Calculated properties

According to PBEsol+DMFT, RuPdP (space group P4/nmm) has an electronic heat capacity coefficient γ of 5.697 mJ/(mol K²). At the PBEsol+DMFT level, Y2TiPd6 (space group P6/mmm) shows an electronic heat capacity coefficient γ of 15.165 mJ/(mol K²). At the PBEsol+DMFT level, LaTi2Ir2 (space group Fmmm) shows an electronic heat capacity coefficient γ of 13.990 mJ/(mol K²). At the PBEsol+DMFT level, LaNi2In2B (space group P4/mmm) shows an electronic heat capacity coefficient γ of 9.660 mJ/(mol K²). At the PBEsol+DMFT level, MnN (space group I4/m) shows an electronic heat capacity coefficient γ of 4.870 mJ/(mol K²). According to PBEsol+DMFT, CoNi5Al (space group I4mm) has an electronic heat capacity coefficient γ of 105.56 mJ/(mol K²). According to PBEsol+DMFT, a (110)-oriented surface of MoFe2Al (space group Fm-3m) (8.2 Å film) (remark: not the ground state) has an electronic heat capacity coefficient γ of 13.668 mJ/(mol K²). According to PBEsol+DMFT, Zr2TiO (space group C2/c) has an electronic heat capacity coefficient γ of 4.404 mJ/(mol K²).